Calculated properties

Crystal  Space group  experiment  Functional  Result
orthorhombic Ag3Cl8Mo  #21  -  r²SCAN+U+rVV10  formation energy relative to the convex hull 19 meV/atom; total DOS at the Fermi energy 0.31 per eV per atom; Sommerfeld constant without mass enhancement 8.8 mJ/(mol K²); density 4.04 g/cm³
tetragonal B2CoIr5Mg2  #127  -  r2SCAN  formation energy relative to the convex hull 0.0 meV/atom; cohesive energy 6.05 eV per atom; total DOS at the Fermi energy 0.35 per eV per atom; Sommerfeld constant without mass enhancement 8.1 mJ/(mol K²); density 14.16 g/cm³; ΔE_f with SOC -0.415 eV per atom
orthorhombic Al2Sr3Zn3  #63  -  r2SCAN  formation energy relative to the convex hull 19 meV/atom; cohesive energy 2.37 eV per atom; total DOS at the Fermi energy 0.49 per eV per atom; Sommerfeld constant without mass enhancement 9.20 mJ/(mol K²); density 4.10 g/cm³
hexagonal AlB6Nb2  #191  -  r2SCAN  formation energy relative to the convex hull 64 meV/atom; cohesive energy 6.45 eV per atom; total DOS at the Fermi energy 0.23 per eV per atom; Sommerfeld constant without mass enhancement 4.95 mJ/(mol K²); density 5.73 g/cm³
tetragonal GeLaOZn  #129  -  r2SCAN  formation energy relative to the convex hull 35 meV/atom; cohesive energy 4.78 eV per atom; total DOS at the Fermi energy 0.31 per eV per atom; Sommerfeld constant without mass enhancement 2.88 mJ/(mol K²); density 6.35 g/cm³
rhombohedral OSc3  #167  -  r2SCAN  formation energy relative to the convex hull 38 meV/atom; cohesive energy 5.30 eV per atom; total DOS at the Fermi energy 0.96 per eV per atom; Sommerfeld constant without mass enhancement 9.08 mJ/(mol K²); density 3.54 g/cm³
tetragonal Al2Ni3Ta  #123  -  r2SCAN  formation energy relative to the convex hull 37 meV/atom; cohesive energy 5.36 eV per atom; total DOS at the Fermi energy 0.64 per eV per atom; Sommerfeld constant without mass enhancement 9.06 mJ/(mol K²); density 9.12 g/cm³; ΔE_f with SOC -0.513 eV per atom
rhombohedral IrLa6Rh2Ru  #146  -  r2SCAN  formation energy relative to the convex hull 41 meV/atom; cohesive energy 5.37 eV per atom; total DOS at the Fermi energy 0.49 per eV per atom; Sommerfeld constant without mass enhancement 11.5 mJ/(mol K²); density 7.54 g/cm³; ΔE_f with SOC -0.573 eV per atom
orthorhombic CuFe5Pt6  #65  -  r2SCAN  formation energy relative to the convex hull 13 meV/atom; cohesive energy 5.43 eV per atom; total DOS at the Fermi energy 0.45 per eV per atom; Sommerfeld constant without mass enhancement 12.8 mJ/(mol K²); density 15.06 g/cm³; ΔE_f with SOC -0.308 eV per atom
orthorhombic Au4Pd3Ti  #71  -  r2SCAN  formation energy relative to the convex hull 0.0 meV/atom; cohesive energy 4.18 eV per atom; total DOS at the Fermi energy 0.37 per eV per atom; Sommerfeld constant without mass enhancement 6.96 mJ/(mol K²); density 14.81 g/cm³; ΔE_f with SOC -0.357 eV per atom
tetragonal GeLaPt2Si  #129  -  r2SCAN  formation energy relative to the convex hull 0.0 meV/atom; cohesive energy 5.89 eV per atom; total DOS at the Fermi energy 0.51 per eV per atom; Sommerfeld constant without mass enhancement 6.05 mJ/(mol K²); density 11.09 g/cm³; ΔE_f with SOC -1.103 eV per atom
orthorhombic Au2CuSr2  #71  -  r2SCAN  formation energy relative to the convex hull 113 meV/atom; cohesive energy 3.41 eV per atom; total DOS at the Fermi energy 0.46 per eV per atom; Sommerfeld constant without mass enhancement 5.35 mJ/(mol K²); density 8.28 g/cm³; ΔE_f with SOC -0.548 eV per atom
Li2CeUS4  P2/m  -  r2SCAN  formation energy relative to the convex hull 45 meV/atom; cohesive energy 4.94 eV per atom; total DOS at the Fermi energy 0.08 per eV per atom; Sommerfeld constant without mass enhancement 1.52 mJ/(mol K²); density 4.89 g/cm³; ΔE_f with SOC -1.879 eV per atom
SrNi3Ir2  Cmcm  -  r2SCAN  formation energy relative to the convex hull 86 meV/atom; cohesive energy 5.10 eV per atom; total DOS at the Fermi energy 0.91 per eV per atom; Sommerfeld constant without mass enhancement 12.84 mJ/(mol K²); density 10.65 g/cm³; ΔE_f with SOC -0.112 eV per atom
SrYOsO6  P-31c  -  r2SCAN  formation energy relative to the convex hull 68 meV/atom; cohesive energy 5.78 eV per atom; total DOS at the Fermi energy 0.43 per eV per atom; Sommerfeld constant without mass enhancement 9.09 mJ/(mol K²); density 5.67 g/cm³; ΔE_f with SOC -2.328 eV per atom
tetragonal LaMnNiP2  #119  -  r2SCAN  formation energy relative to the convex hull 72 meV/atom; cohesive energy 4.76 eV per atom; total DOS at the Fermi energy 0.33 per eV per atom; Sommerfeld constant without mass enhancement 3.90 mJ/(mol K²); density 6.07 g/cm³
tetragonal AuGe2PdSr  #119  -  r2SCAN  formation energy relative to the convex hull 11 meV/atom; cohesive energy 4.03 eV per atom; total DOS at the Fermi energy 0.44 per eV per atom; Sommerfeld constant without mass enhancement 5.20 mJ/(mol K²); density 8.65 g/cm³; ΔE_f with SOC -0.621 eV per atom
orthorhombic RhRu5Y6  #65  -  r2SCAN  formation energy relative to the convex hull 21 meV/atom; cohesive energy 5.53 eV per atom; total DOS at the Fermi energy 0.56 per eV per atom; Sommerfeld constant without mass enhancement 15.8 mJ/(mol K²); density 8.07 g/cm³
ScTi3S6  P-1  -  r2SCAN  formation energy relative to the convex hull 29 meV/atom; cohesive energy 5.33 eV per atom; total DOS at the Fermi energy 0.19 per eV per atom; Sommerfeld constant without mass enhancement 4.4 mJ/(mol K²); density 3.29 g/cm³
cubic ScZn4Zr  #216  -  r2SCAN  formation energy relative to the convex hull 39 meV/atom; cohesive energy 2.95 eV per atom; total DOS at the Fermi energy 0.57 per eV per atom; Sommerfeld constant without mass enhancement 7.98 mJ/(mol K²); density 6.63 g/cm³
Au7Sn  C2/m  -  r2SCAN  formation energy relative to the convex hull 40 meV/atom; cohesive energy 3.39 eV per atom; total DOS at the Fermi energy 0.30 per eV per atom; Sommerfeld constant without mass enhancement 5.68 mJ/(mol K²); density 17.06 g/cm³; ΔE_f with SOC 0.013 eV per atom
orthorhombic Cu2RuSc3  #65  -  r2SCAN  formation energy relative to the convex hull 12 meV/atom; cohesive energy 4.77 eV per atom; total DOS at the Fermi energy 0.65 per eV per atom; Sommerfeld constant without mass enhancement 9.24 mJ/(mol K²); density 6.00 g/cm³
rhombohedral Co3Ga2Ti2  #166  -  r2SCAN  formation energy relative to the convex hull 161 meV/atom; cohesive energy 4.53 eV per atom; total DOS at the Fermi energy 0.30 per eV per atom; Sommerfeld constant without mass enhancement 4.97 mJ/(mol K²); density 7.29 g/cm³
hexagonal Si2Zr  #180  Si2Zr (orthorhombic, Cmcm): density 4.88 g/cm³ (theoretical density)  r2SCAN  formation energy relative to the convex hull 169 meV/atom; cohesive energy 5.50 eV per atom; total DOS at the Fermi energy 0.40 per eV per atom; Sommerfeld constant without mass enhancement 2.79 mJ/(mol K²); density 4.91 g/cm³
orthorhombic Ga3Zn3Zr2  #47  -  r2SCAN  formation energy relative to the convex hull 0.0 meV/atom; cohesive energy 3.55 eV per atom; total DOS at the Fermi energy 0.25 per eV per atom; Sommerfeld constant without mass enhancement 4.72 mJ/(mol K²); density 7.43 g/cm³
triclinic Ag2CuF8La  #2  -  r²SCAN+U  formation energy relative to the convex hull 76 meV/atom; total DOS at the Fermi energy 0.40 per eV per atom; Sommerfeld constant without mass enhancement 11.3 mJ/(mol K²); density 5.45 g/cm³
cubic CaMg7  #225  -  r2SCAN  formation energy relative to the convex hull 92 meV/atom; cohesive energy 1.71 eV per atom; total DOS at the Fermi energy 0.55 per eV per atom; Sommerfeld constant without mass enhancement 10.32 mJ/(mol K²); density 1.74 g/cm³
monoclinic Cu2Ni5Zn2  #12  -  r2SCAN  formation energy relative to the convex hull 46 meV/atom; cohesive energy 3.84 eV per atom; total DOS at the Fermi energy 0.77 per eV per atom; Sommerfeld constant without mass enhancement 16.29 mJ/(mol K²); density 9.13 g/cm³
Mg5Au3Zn  P63/mcm  -  r2SCAN  formation energy relative to the convex hull 36 meV/atom; cohesive energy 2.71 eV per atom; total DOS at the Fermi energy 0.30 per eV per atom; Sommerfeld constant without mass enhancement 6.30 mJ/(mol K²); density 7.97 g/cm³; ΔE_f with SOC -0.466 eV per atom
orthorhombic Au3Ba2Sn  #44  -  r2SCAN  formation energy relative to the convex hull 53 meV/atom; cohesive energy 3.69 eV per atom; total DOS at the Fermi energy 0.47 per eV per atom; Sommerfeld constant without mass enhancement 6.66 mJ/(mol K²); density 8.94 g/cm³; ΔE_f with SOC -0.756 eV per atom
monoclinic Nb2V3W2  #12  -  r2SCAN  formation energy relative to the convex hull 87 meV/atom; cohesive energy 6.12 eV per atom; total DOS at the Fermi energy 1.10 per eV per atom; Sommerfeld constant without mass enhancement 18.06 mJ/(mol K²); density 10.9 g/cm³; ΔE_f with SOC 0.006 eV per atom
orthorhombic PtTa  #51  -  r2SCAN  formation energy relative to the convex hull 22 meV/atom; cohesive energy 7.49 eV per atom; total DOS at the Fermi energy 0.46 per eV per atom; Sommerfeld constant without mass enhancement 2.18 mJ/(mol K²); density 19.24 g/cm³; ΔE_f with SOC -0.668 eV per atom